First-principles data

* film of YbPd (111) (Pm-3m) on CdS (0001)A (P6_3mc): r²SCAN+rVV10 shortest distance across 2.40 Å, interface dipole -1.05 eV
* P2/c NiWO4(120) on P3221 SiO2(10-10): r²SCAN+rVV10 shortest distance across 1.65 Å
* Im-3m Cr(100) on P63/mmc LiO(10-10): r²SCAN+rVV10 shortest distance across 1.70 Å, interface dipole 0.80 eV
* P6/mmm SrAg5(11-21) on P21/m ZrS3(001): r²SCAN+rVV10 shortest distance across 2.58 Å, interface dipole -1.39 eV
* I4/mmm In(001) on Cmce LaOS(111): r²SCAN+rVV10 shortest distance across 2.27 Å, interface dipole 1.47 eV
* I41md NbP(001) on Pnma IrGe(101), fit 3: r²SCAN+rVV10 shortest distance across 2.53 Å
* film of VNi3 (001) (I4/mmm) on TlCl (100) (Pm-3m): r²SCAN+rVV10 shortest distance across 2.30 Å
* film of Na (100) (Im-3m) on BeO (10-10) (P6_3mc): r²SCAN+rVV10 shortest distance across 2.34 Å, interface dipole 0.212 eV
* film of VNi3 (001) (I4/mmm) on ScNbO4 (010) (P2/c): r²SCAN+rVV10 shortest distance across 1.85 Å, interface dipole 0.70 eV
* Pm-3m LaPd3(100) on I41/a HfGeO4(001): r²SCAN+rVV10 shortest distance across 2.41 Å, interface dipole -0.64 eV
* film of Ir (100) (Fm-3m) on PbS (100) (Fm-3m): r²SCAN+rVV10 shortest distance across 2.37 Å
* film of PdHg (110) (P4/mmm) on PbTiO3 (100) (P4mm): r²SCAN+rVV10 shortest distance across 2.28 Å, interface dipole 0.935 eV
* P63/mmc AuSn(10-11) on F-43m CdTe(100): r²SCAN+rVV10 shortest distance across 2.74 Å, interface dipole 0.186 eV
* film of CaAgAs (10-10) (P-62m) on SiO2 (100) (P4_32_12): r²SCAN+rVV10 shortest distance across 2.16 Å
* film of Au (111) (Fm-3m) on Ba2BiSbO6 (10-11) (R-3): r²SCAN+rVV10 shortest distance across 2.21 Å, interface dipole 1.70 eV
* film of VN (100) (Fm-3m) on BaMg2Bi2 (0001) (P-3m1): r²SCAN+rVV10 shortest distance across 2.11 Å, interface dipole 0.0826 eV
* film of Ba2In2O5 (100) (Ima2) on Ba2SnO4 (001) (I4/mmm): r²SCAN+rVV10 shortest distance across 2.13 Å
* I-42d ZnGeAs2(100) on P-4m2 InGaP2(001) [zincblende (100)], fit 3: r²SCAN+rVV10 shortest distance across 2.32 Å
* film of CoSn2 (110) (I4/mcm) on CuNbO3 (021) (C2/m): r²SCAN+rVV10 shortest distance across 1.88 Å, interface dipole -0.65 eV
* C2/m Nb2Se(100) on Pnma SrSnO3(001): r²SCAN+rVV10 shortest distance across 2.03 Å, interface dipole -0.10 eV
* film of Re (0001) (P6_3/mmc) on Pr2O2S (0001) (P-3m1): r²SCAN+rVV10 shortest distance across 1.97 Å, interface dipole 2.08 eV
* P6/mmm LaZn5(10-10) on P-62m CaAgAs(10-10): r²SCAN+rVV10 shortest distance across 2.47 Å
* I4/mmm In(101) on P63/mmc BN(0001): r²SCAN+rVV10 shortest distance across 3.72 Å, interface dipole 0.468 eV
* film of TiSe2 (0001) (P-3m1) on AgGaSe2 (101) (I-42d): r²SCAN+rVV10 shortest distance across 2.80 Å, interface dipole 0.0128 eV
* film of TaN (11-20) (P-62m) on SnTe (100) (Fm-3m): r²SCAN+rVV10 shortest distance across 2.31 Å
* film of WSi2 (001) (I4/mmm) on BaNiO3 (11-20) (P6_3/mmc): r²SCAN+rVV10 shortest distance across 1.60 Å, interface dipole 0.286 eV
* P42/mnm IrO2(100) on P63/mmc MoTe2(0001): r²SCAN+rVV10 shortest distance across 2.66 Å, interface dipole 1.57 eV
* film of ThGe (100) (Fm-3m) on CdCN2 (01-12) (R-3m): r²SCAN+rVV10 shortest distance across 2.29 Å, interface dipole -0.0581 eV
* film of CaGeN2 (110) (I-42d) on C (110) (Fd-3m): r²SCAN+rVV10 shortest distance across 1.47 Å
* film of TiN (100) (Fm-3m) on BiSe2 (100) (C2/m): r²SCAN+rVV10 shortest distance across 2.45 Å
* film of SnTe (110) (Fm-3m) on BiPO4 (10-10) (P3_121): r²SCAN+rVV10 shortest distance across 2.16 Å
* Fm-3m Ni(110) on P42/mnm GeO2(100): r²SCAN+rVV10 shortest distance across 1.89 Å, interface dipole -2.29 eV